First-principles data

[r2SCAN meta-GGA] GeSi3 in P-4m2, #115: Eg (r2SCAN, no SOC) = 0.55 eV
[r2SCAN+rVV10] (NH4)2Cd3(SO4)3(OH)2·2H2O in Cmc21: zz component of the N electric-field-gradient tensor in its principal axis system = 0.50 ×10²¹ V/m², N-site field-gradient asymmetry parameter = 0.74, size of the N NMR quadrupolar coupling CQ = 0.245 MHz, highest nuclear quadrupole resonance frequency of nitrogen = 0.229 MHz
[r2SCAN meta-GGA] YAl3N4 in Cm, #8: shear modulus = 64 GPa, tensile modulus = 171 GPa
[r2SCAN meta-GGA] Zr5Ge3 in P63/mcm, #193: zero-point volume expansion = 0.31 % of volume, 300 K volume = 20.01 Å³ per atom, ρ(300 K) = 6.99 g/cc, static bulk modulus = 128 GPa, bulk modulus B at 0 K = 126 GPa, bulk modulus B at 300 K = 124 GPa [measured: density 7.29 g/cm³ (Mn5Si3 type, x-ray density)]
[r2SCAN+U] Na2YPuO6 in R3: NN Pu–O separation = 2.00 Å, NN Y–O separation = 2.23 Å, NN Na–O separation = 2.34 Å
[r2SCAN meta-GGA] Sr(ClO3)2 in Fdd2: largest electronic linear electro-optic coefficient r^el = 0.36 pm/V
[r2SCAN+rVV10 with HSE06 band edges] MgCl2 (0001)/MgSe2 (110): Ev(film) - Ev(substrate) = -2.98 eV, Ec(film) - Ec(substrate) = 1.35 eV
[r2SCAN+SOC] TaMn2FeC in P4/mmm, #123: Ta orbital magnetic moment (spin quantization axis along c) = -0.009 μ_B, Fe orbital magnetic moment (spin quantization axis along c) = 0.071 μ_B, Ta orbital moment for magnetization along the a axis = -0.015 μ_B, Mn orbital moment for magnetization along the a axis = 0.022 μ_B
[PBEsol+DMFT] Zr2VC3 in I4/mmm, #139: theoretical bandgap = 0.00 eV
[r2SCAN with HSE06 band edges] Hf2N2S in P-3m1, Hf vacancy: ε(3-/4-) − Ev = 0.82 eV, Ec − ε(3-/4-) = 0.94 eV
[r2SCAN meta-GGA] NiRuSi2 in P21, #4: size of the Ru NMR quadrupolar coupling CQ = 19.7 MHz, highest nuclear quadrupole resonance frequency of ruthenium = 5.54 MHz
[r2SCAN meta-GGA] MgPtP in P-6m2, #187: electronic density of states near the Fermi level (within about 0.2 eV) = 0.309 states/eV per atom, average band velocity magnitude at EF = 9.117 10⁵ m/s, intraband plasma frequency ωp (isotropic average) = 6.470 eV, bare in-plane plasma frequency ωp,ab = 7.179 eV, free-carrier plasma energy in the c direction = 4.744 eV, direction-averaged ρλ = 11.27 10⁻¹⁶ Ω m²
[PET-MAD-S 1.6 (machine-learned potential)] Y6PdBi2 in P-62m, #189, (10-10)-oriented surface, 14.5 Å thick: surface energy per unit area = 0.91 J m-2
[Boltzmann equation in the hybrid HSE06, with Sr's mass set to 137.3] SrGe4O9 in P321, temperature: 300, mass of: Sr, mass: 137.3: mean relative phonon linewidth at 300 K (BTE, HSE06, one element's mass changed) = 2.17 %, proportion of lattice thermal conductivity due to interband phonon tunnelling at 300 K (Boltzmann transport, HSE06, modified mass for one element) = 30.04 %, relative contribution of four-phonon processes to the scattering of heat-carrying modes at 300 K, from the HSE06 Boltzmann transport equation with the atomic mass of one element modified = 10.4 %, phonon mean free path at 50% cumulative lattice thermal conductivity at 300 K (BTE, HSE06, one element's mass changed) = 3.4 nm
[HSE06 hybrid DFT] PtNi3Al4 in Im-3m: electronic density of states near the Fermi level (within about 0.2 eV) = 0.273 states/eV per atom
[WC] D019 MoCo3, (0001)-oriented surface, 8.1 Å thick: electronic density of states near the Fermi level (within about 0.2 eV) = 1.059 states/eV per atom, spin polarisation near the Fermi level = -31.96 %, maximum local spin moment = 0.605 μ_B